DFT results

Calculations on the (010) surface of BeZnS2 in Pmc21 (12.5 Å film) with HSE06 yield a computed smallest direct gap of 4.257 eV.
With r²SCAN, we obtain for Sm3CuSiS7 in P63, No. 173 (remark: signs depend on the cell's orientation) a piezoelectric constant e14 of -0.08 C/m², a piezoelectric constant e15 of -0.25 C/m², a piezoelectric constant e31 of -0.42 C/m² and a piezoelectric constant e33 of 0.92 C/m².
Calculations on SrHgAl2Br8 in R-3, No. 148 with r2SCAN+rVV10 yield an energy above the convex hull of 66 meV/atom, a cohesive energy of the solid of 3.23 eV per atom, a crystallographic density D_x of 4.12 g/cm³ and a DFT+SOC formation energy of -1.383 eV per atom.
With r²SCAN, we obtain for beta-BiF3 an rms atomic displacement of bismuth per Cartesian direction at 298 K of 0.087 Å and an rms atomic displacement of fluorine per Cartesian direction at 298 K of 0.119 Å.
With r2SCAN+rVV10, we obtain for Cu(111) in contact with Ni2Si(210) a work of separation of 3.45 J m-2, a W_ad (capped at 2γ_metal) of 3.45 J m-2, a wetting angle θ of 31 ° and an interface distance d_int of 1.79 Å.
With r²SCAN, we obtain for MoAlSb in I4mm an imaginary dielectric function ε_2 (interband only) at 0.5 eV of 4.9, an imaginary dielectric function ε_2 (interband only) at 0.75 eV of 4.4, an imaginary dielectric function ε_2 (interband only) at 1 eV of 4.7, an imaginary dielectric function ε_2 (interband only) at 1.25 eV of 7.1, an imaginary dielectric function ε_2 (interband only) at 1.5 eV of 8.3 and an imaginary dielectric function ε_2 (interband only) at 2 eV of 19.
Calculations on ScRhH6 in R-3m, No. 166 with LDA yield an electronic DOS in a window of about ±0.2 eV centered on the Fermi energy of 0.053 states/eV per atom.
Calculations on TlCuTcBr6 in P312 with r2SCAN+rVV10 yield an electron mass m* in the basal (ab) plane of 2.9 m₀ and an effective electron mass in the c direction of 18 m₀.
Calculations on In2Te3 in Imm2 with r2SCAN+rVV10 and r2SCAN (remark: signs depend on the cell's orientation) yield a piezoelectric coefficient d15 of -3.0 pC/N, a piezoelectric coefficient d24 of 13.0 pC/N, a piezoelectric coefficient d31 of -1.6 pC/N, a piezoelectric coefficient d32 of 3.8 pC/N and a piezoelectric coefficient d33 of 2.5 pC/N.
With r²SCAN, we obtain for Mg7Ni2Cu2 in C2/m, No. 12 an E_f of -0.03 eV per atom.
Calculations on Fm-3m Cu(111) on Fm-3m CdF2(111) with r2SCAN+rVV10 (remark: this method failed a lab check: work of separation) yield a work of separation of 0.800 J m-2.
With r2SCAN+U, we obtain for Cs3V4O8(TeO3)2Cl in Pnnm, No. 58 an average net Bader charge per Cs atom of 0.91 e, an average net Bader charge per V atom of 2.20 e, an average net Bader charge per Te atom of 2.36 e, an average net Bader charge per Cl atom of -0.79 e and an average net Bader charge per O atom of -1.10 e.
Calculations on the Cu interstitial in valentinite (Sb2O3) with r2SCAN with HSE06 band edges yield a free-to-bound emission linewidth at 300 K (hole capture in charge state -1) of 0.48 eV.
Calculations on BaCaPBr in R3m, No. 160 with r2SCAN+rVV10 yield an electron mass m* in the basal (ab) plane of 0.49 m₀ and an effective electron mass in the c direction of 0.51 m₀.
Calculations on CaLa2IrO6 in Pc with r²SCAN yield a crystallographic density D_x of 7.06 g/cm³, an energy relative to competing phases of 123 meV/atom and a cohesive energy of the solid of 6.10 eV per atom.
Calculations on LaNiGa in P-6m2, No. 187 with PBEsol yield a bulk modulus B_0 of 81 GPa.
Calculations on Y2I3 in C2/m with r2SCAN+rVV10 shifted to the HSE06 gap yield a RI (long-wavelength limit) of 2.63, an optical dielectric constant of 6.93, a real part of the complex refractive index at 589 nm of 3.20, a Δn(λ → ∞) of 0.066, a birefringence (λ = 589 nm) of 2.297 and a direct absorption edge (α = 1 μm⁻¹) of 1.22 eV.
Calculations on Sn2STe in R-3m, No. 166 (at the lattice parameters of Pb2STe) with PET-OMAD-S (machine-learned potential) yield a lowest zone-center optical phonon frequency (negative if imaginary) of -71.27 cm^-1.
Calculations on In2AlAs3 in I-4m2, No. 119 (at a temperature of 600 K) with r2SCAN+rVV10 yield a median mean free path of heat-carrying phonons of 110 nm, a median heat-carrier speed of 2.3 km s⁻¹ and a thermal-conductivity-weighted median phonon lifetime of 49 ps.
Calculations on Ag3BiCd2O6 in C2/m, No. 12 with HSE06 + SOC yield an effective mass of holes m_h along the highest-mass direction of 2.4 m₀, a hole density-of-states effective mass of 6.7 m₀ and an effective density of states in the valence band at 300 K of 4.3e+20 cm^-3.
With r²SCAN, we obtain for TiBr2 in P-3m1, No. 164 an E_f of -1.38 eV per atom. Experiment gives it a formation enthalpy of -402 kJ/mol (298.15 K).
With PBEsol, we obtain for Sc2InBN4 in Pm a lowest zone-center optical phonon frequency (negative if imaginary) of -527.9 cm^-1.
With r²SCAN, we obtain for CsRbHfF6 in P-31c, No. 163 a modulus of the rubidium nuclear quadrupole coupling e²Qq/h of 13.7 MHz, a highest ν_NQR(Rb) of 6.83 MHz, a zz component of the Hf electric-field-gradient tensor in its principal axis system of 7.27 ×10²¹ V/m², an asymmetry parameter of the electric field gradient at Hf of 0.00, a modulus of the hafnium nuclear quadrupole coupling e²Qq/h of 593 MHz and a highest ν_NQR(Hf) of 127 MHz.
With r²SCAN, we obtain for Ir8Ni in I4/mmm, No. 139 (external pressure of 10 GPa) a volume per atom of 13.6 Å^3/atom.